[r2SCAN meta-GGA] Mg14NiSn (space group P-6m2, #187): volume of the conventional unit cell (Z = 1) = 338.4 Å³, volume per atom = 21.15 Å³
[r2SCAN+rVV10] LiSnCl3 (space group R3c, #161): volume of the conventional unit cell (hexagonal axes) = 728.4 Å³, number of formula units Z = 6, volume per atom = 24.28 Å³
[r2SCAN meta-GGA] MgTcF6 (space group R-3, #148) (remark: doubtful: two programs disagree under PBEsol): volume of the conventional unit cell (hexagonal axes) = 306.6 Å³, number of atoms in the cell = 24
[r2SCAN meta-GGA] Cs2Hg3PbBi4 (space group P-4m2, #115): volume of the conventional unit cell (Z = 1) = 371.2 Å³, volume per atom = 37.12 Å³